First-principles data

We ran r2SCAN+rVV10 shifted to the HSE06 gap on CsAlGeSe3 (No. 63) and found that its computed E_onset − Eg is 0.19 eV and its η_max of an ideal 0.5 μm thick solar cell (direct transitions only) is 26.8 %.

When KSbP2Se6 (No. 4) is calculated with r2SCAN+rVV10 shifted to the HSE06 gap, the computed E_onset − Eg is 0.10 eV, the E_onset (direct absorption, α = 10/μm) is 2.90 eV, the α at 589 nm (direct transitions only) is 0.00 per μm and the η_max of an ideal 0.5 μm thick solar cell (direct transitions only) is 8.6 %.

When the lanthanum gallium selenide La3GaSe6 (No. 36) is calculated with r2SCAN+rVV10 shifted to the HSE06 gap, the computed E_onset − Eg is 0.20 eV, the E_onset (direct absorption, α = 10/μm) is 3.33 eV, the α at 589 nm (direct transitions only) is 0.00 per μm and the η_max of an ideal 0.5 μm thick solar cell (direct transitions only) is 8.2 %.

We ran r2SCAN+rVV10 shifted to the HSE06 gap on C8H12N6O6 (P21/c) and found that its computed E_onset − Eg is 0.00 eV, its E_onset (direct absorption, α = 10/μm) is 1.52 eV, its α at 589 nm (direct transitions only) is 36 per μm and its η_max of an ideal 0.5 μm thick solar cell (direct transitions only) is 31.3 %.

When Rb6O2Se (No. 12) is calculated with r2SCAN+rVV10 shifted to the HSE06 gap, the computed E_onset − Eg is 0.29 eV, the E_onset (direct absorption, α = 10/μm) is 2.80 eV, the α at 589 nm (direct transitions only) is 4.2 per μm and the η_max of an ideal 0.5 μm thick solar cell (direct transitions only) is 23.4 %.

When Na3Ba3Sb2As (No. 189) is calculated with r2SCAN+rVV10 shifted to the HSE06 gap, the computed E_onset − Eg is 0.20 eV, the E_onset (direct absorption, α = 10/μm) is 2.00 eV, the α at 589 nm (direct transitions only) is 10 per μm and the η_max of an ideal 0.5 μm thick solar cell (direct transitions only) is 27.6 %.

When Cs2LiRuH6 (P-3m1) is calculated with r2SCAN shifted to the HSE06 gap, the computed E_onset − Eg is 0.20 eV, the E_onset (direct absorption, α = 10/μm) is 6.01 eV, the α at 589 nm (direct transitions only) is 0.00 per μm and the η_max of an ideal 0.5 μm thick solar cell (direct transitions only) is 3.4 %.

When TlTmS2 (R-3m) is calculated with r2SCAN+rVV10 shifted to the HSE06 gap (remark: 4f levels left out), the computed E_onset − Eg is 1.44 eV, the E_onset (direct absorption, α = 10/μm) is 3.70 eV, the α at 589 nm (direct transitions only) is 0.00 per μm and the η_max of an ideal 0.5 μm thick solar cell (direct transitions only) is 1.1 %.

When Ca6N2Te3 (No. 139) is calculated with r2SCAN+rVV10 shifted to the HSE06 gap, the computed E_onset − Eg is 0.16 eV, the E_onset (direct absorption, α = 10/μm) is 3.40 eV, the α at 589 nm (direct transitions only) is 0.076 per μm and the η_max of an ideal 0.5 μm thick solar cell (direct transitions only) is 17.4 %.

When the potassium copper rhenium oxide KCuRe2O8 (No. 147) is calculated with r2SCAN shifted to the HSE06 gap, the computed E_onset − Eg is 0.05 eV, the E_onset (direct absorption, α = 10/μm) is 2.63 eV, the α at 589 nm (direct transitions only) is 0.00 per μm and the η_max of an ideal 0.5 μm thick solar cell (direct transitions only) is 10.4 %.

We ran r2SCAN+rVV10 shifted to the HSE06 gap on Tl3Ac2BiS6 (C2/m) and found that its computed E_onset − Eg is 0.64 eV, its E_onset (direct absorption, α = 10/μm) is 2.84 eV, its α at 589 nm (direct transitions only) is 0.00 per μm and its η_max of an ideal 0.5 μm thick solar cell (direct transitions only) is 7.8 %.

We ran r2SCAN shifted to the HSE06 gap on the lutetium yttrium sulfide LuYS3 (No. 63) and found that its computed E_onset − Eg is 1.10 eV, its E_onset (direct absorption, α = 10/μm) is 3.32 eV, its α at 589 nm (direct transitions only) is 0.037 per μm and its η_max of an ideal 0.5 μm thick solar cell (direct transitions only) is 6.2 %.

When the rubidium cerium telluride Rb2CeTe3 (No. 12) is calculated with r2SCAN+rVV10 shifted to the HSE06 gap, the computed E_onset − Eg is 0.10 eV, the E_onset (direct absorption, α = 10/μm) is 1.63 eV, the α at 589 nm (direct transitions only) is 24 per μm and the η_max of an ideal 0.5 μm thick solar cell (direct transitions only) is 29.6 %.

When the sodium gold bismuth antimonide Na4Au2BiSb (No. 38) is calculated with r2SCAN+rVV10 shifted to the HSE06 gap, the computed E_onset − Eg is 0.28 eV, the E_onset (direct absorption, α = 10/μm) is 1.07 eV, the α at 589 nm (direct transitions only) is 51 per μm and the η_max of an ideal 0.5 μm thick solar cell (direct transitions only) is 19.8 %.

When the calcium bismuth indium chloride CaBiInCl6 (No. 163) is calculated with r2SCAN shifted to the HSE06 gap + spin-orbit coupling, the computed E_onset − Eg is 0.02 eV, the E_onset (direct absorption, α = 10/μm) is 2.83 eV, the α at 589 nm (direct transitions only) is 0.00 per μm and the η_max of an ideal 0.5 μm thick solar cell (direct transitions only) is 9.5 %.

When the rubidium selenide Rb2Se5 (No. 19) is calculated with r2SCAN+rVV10 shifted to the HSE06 gap, the computed E_onset − Eg is 0.13 eV, the E_onset (direct absorption, α = 10/μm) is 2.04 eV, the α at 589 nm (direct transitions only) is 13 per μm and the η_max of an ideal 0.5 μm thick solar cell (direct transitions only) is 25.4 %.